Task: estimate the DFT-r2SCAN result for HfMnSi (Pnma).
Answer: exothermicity of the N2 uptake reaction 4.77 eV per molecule and N2 mass uptake (step 1) 3.8 %